Simulation summary

formula  space group  method  result
Sc7Ta8N16 (scandium tantalum nitride)  P-3m1  DFT (r2SCAN)  unit cell volume 341.0 Å³; number of atoms in the cell 31
intermetallic Rh2Pt3Sn  Fddd  DFT (r2SCAN)  unit cell volume 743.0 Å³; number of atoms in the cell 48
silica (SiO2)  P6322  DFT (PBEsol)  unit cell volume (Z = 4) 191.5 Å³
vanadium disulfide (VS2)  P42/mnm  PET-MAD-S 1.6 (machine-learned potential)  unit cell volume (Z = 2) 104.9 Å³; volume per atom 17.49 Å³
Ba2ZrO3(TeO3)  Cm  DFT (r2SCAN)  unit cell volume (20 atoms) 315.8 Å³
Cs2Rb4O (cesium rubidium oxide)  I41/acd  DFT (PBEsol)  unit cell volume 3574 Å³; number of formula units Z 8
RbSiAsTe  P63mc  DFT (r2SCAN)  unit cell volume 771.1 Å³; number of atoms in the cell 24
Mg7MnO8  Fm-3m  r²SCAN+U  unit cell volume 609.9 Å³; number of formula units Z 4
LiCa2AgF6 (lithium calcium silver fluoride)  R3  PBEsol+D3(BJ)  unit cell volume (hexagonal axes) 409.0 Å³; number of formula units Z 3
Mg2HgSeTe2  P3m1  DFT (PBEsol)  unit cell volume 187.7 Å³; number of atoms in the cell 6; volume per atom 31.29 Å³
CaCuO2  P4/mmm  PET-OMat-S (machine-learned potential)  unit cell volume (4 atoms) 48.04 Å³
AgAl4  R-3m  DFT (PBEsol)  unit cell volume (hexagonal axes, Z = 3) 243.1 Å³
NaOs2O4  P-1  r²SCAN+rVV10  unit cell volume 171.8 Å³; number of formula units Z 2
MgMoO4  P21/c  DFT (PBEsol)  unit cell volume 643.1 Å³; number of formula units Z 4
Nb2CoNiSi2 (niobium cobalt nickel silicide)  R-3m  r²SCAN+rVV10  unit cell volume (hexagonal axes, Z = 3) 273.4 Å³; volume per atom 15.19 Å³
NaTaN2 (sodium tantalum nitride)  I-42d  r²SCAN+D3(BJ)-ATM  unit cell volume (16 atoms) 246.6 Å³